r²SCAN+rVV10 predicts that Fd-3m MgAl2O4(110) on Im-3m Mo(110) (remark: this method missed its lab check) has a static permittivity of the film's bulk crystal along the normal of 7.88 and an electronic permittivity of the film's bulk crystal along the normal of 2.94.
r²SCAN+rVV10 gives monolayer ZrS2 with a BaF2 (111) [Fm-3m] overlayer (remark: this method missed its lab check) a static permittivity of the film's bulk crystal along the normal of 7.33 and an electronic permittivity of the film's bulk crystal along the normal of 2.30.